Calculated properties

DFT-r2SCAN run on Sr6Ag5Sn [Cmmm] finished: formation energy relative to the convex hull = 74 meV/atom, cohesive energy (E_coh) = 2.70 eV per atom, DOS at the Fermi level = 0.60 per eV per atom, bare electronic specific heat coefficient γ = 16.8 mJ/(mol K²), crystallographic density D_x = 5.40 g cm⁻³, E_form (SOC) = -0.330 eV per atom
DFT-r2SCAN run on Y4Si2C [C2/m] finished: formation energy relative to the convex hull = 71 meV/atom, cohesive energy (E_coh) = 5.43 eV per atom, DOS at the Fermi level = 0.35 per eV per atom, bare electronic specific heat coefficient γ = 5.74 mJ/(mol K²), crystallographic density D_x = 4.58 g cm⁻³
r2SCAN+rVV10 run on Hg3TeSe2 [Cc] finished: formation energy relative to the convex hull = 21 meV/atom, cohesive energy (E_coh) = 1.89 eV per atom, DOS at the Fermi level = 0.006 per eV per atom, bare electronic specific heat coefficient γ = 0.090 mJ/(mol K²), crystallographic density D_x = 7.97 g cm⁻³, E_form (SOC) = -0.216 eV per atom
DFT-r2SCAN run on Ca4Rh3 [C2/c] finished: formation energy relative to the convex hull = 20 meV/atom, cohesive energy (E_coh) = 3.88 eV per atom, DOS at the Fermi level = 0.66 per eV per atom, bare electronic specific heat coefficient γ = 10.92 mJ/(mol K²), crystallographic density D_x = 4.55 g cm⁻³
DFT-r2SCAN run on Y6Si2AsS3 [C2/m] finished: formation energy relative to the convex hull = 24 meV/atom, cohesive energy (E_coh) = 5.58 eV per atom, DOS at the Fermi level = 0.18 per eV per atom, bare electronic specific heat coefficient γ = 5.0 mJ/(mol K²), crystallographic density D_x = 4.52 g cm⁻³
DFT-r2SCAN run on TaNb14Ga [P4/mmm] finished: formation energy relative to the convex hull = 31 meV/atom, cohesive energy (E_coh) = 6.34 eV per atom, DOS at the Fermi level = 1.25 per eV per atom, bare electronic specific heat coefficient γ = 47.0 mJ/(mol K²), crystallographic density D_x = 9.00 g cm⁻³, E_form (SOC) = -0.043 eV per atom
DFT-r2SCAN run on HfMn11B [P1] finished: formation energy relative to the convex hull = 162 meV/atom, cohesive energy (E_coh) = 3.68 eV per atom, DOS at the Fermi level = 0.64 per eV per atom, bare electronic specific heat coefficient γ = 19.6 mJ/(mol K²), crystallographic density D_x = 7.61 g cm⁻³, E_form (SOC) = 0.016 eV per atom
DFT-r2SCAN run on CaMg2Sn3 [Cmmm] finished: formation energy relative to the convex hull = 104 meV/atom, cohesive energy (E_coh) = 2.85 eV per atom, DOS at the Fermi level = 0.37 per eV per atom, bare electronic specific heat coefficient γ = 5.28 mJ/(mol K²), crystallographic density D_x = 4.99 g cm⁻³, E_form (SOC) = -0.299 eV per atom
DFT-r2SCAN run on Ni4ZnGa3 [P4/mmm] finished: formation energy relative to the convex hull = 23 meV/atom, cohesive energy (E_coh) = 3.92 eV per atom, DOS at the Fermi level = 0.47 per eV per atom, bare electronic specific heat coefficient γ = 8.88 mJ/(mol K²), crystallographic density D_x = 8.93 g cm⁻³
DFT-r2SCAN run on Sc2Cu2Ga [P4/mbm] finished: formation energy relative to the convex hull = 47 meV/atom, cohesive energy (E_coh) = 4.13 eV per atom, DOS at the Fermi level = 0.70 per eV per atom, bare electronic specific heat coefficient γ = 8.20 mJ/(mol K²), crystallographic density D_x = 5.68 g cm⁻³
DFT-r2SCAN run on Ti2Mn12P7 [P-6] finished: formation energy relative to the convex hull = 44 meV/atom, cohesive energy (E_coh) = 4.07 eV per atom, DOS at the Fermi level = 0.58 per eV per atom, bare electronic specific heat coefficient γ = 28.6 mJ/(mol K²), crystallographic density D_x = 6.14 g cm⁻³
DFT-r2SCAN run on MgW2Rh9 [P4/mmm] finished: formation energy relative to the convex hull = 6 meV/atom, cohesive energy (E_coh) = 5.84 eV per atom, DOS at the Fermi level = 0.63 per eV per atom, bare electronic specific heat coefficient γ = 17.8 mJ/(mol K²), crystallographic density D_x = 12.88 g cm⁻³, E_form (SOC) = -0.278 eV per atom
DFT-r2SCAN run on ScZrAl4 [F-43m] finished: formation energy relative to the convex hull = 2 meV/atom, cohesive energy (E_coh) = 4.58 eV per atom, DOS at the Fermi level = 0.33 per eV per atom, bare electronic specific heat coefficient γ = 4.68 mJ/(mol K²), crystallographic density D_x = 3.81 g cm⁻³
DFT-r2SCAN run on Mg6Ir2Au [P-3m1] finished: formation energy relative to the convex hull = 59 meV/atom, cohesive energy (E_coh) = 3.46 eV per atom, DOS at the Fermi level = 0.40 per eV per atom, bare electronic specific heat coefficient γ = 8.46 mJ/(mol K²), crystallographic density D_x = 7.94 g cm⁻³, E_form (SOC) = -0.350 eV per atom
DFT-r2SCAN run on Mn2Zn11 [I-43m] finished: formation energy relative to the convex hull = 5 meV/atom, cohesive energy (E_coh) = 1.80 eV per atom, DOS at the Fermi level = 0.22 per eV per atom, bare electronic specific heat coefficient γ = 6.9 mJ/(mol K²), crystallographic density D_x = 7.44 g cm⁻³
DFT-r2SCAN run on BaCuVS3 [Cmcm] finished: formation energy relative to the convex hull = 21 meV/atom, cohesive energy (E_coh) = 4.65 eV per atom, DOS at the Fermi level = 0.08 per eV per atom, bare electronic specific heat coefficient γ = 1.14 mJ/(mol K²), crystallographic density D_x = 4.77 g cm⁻³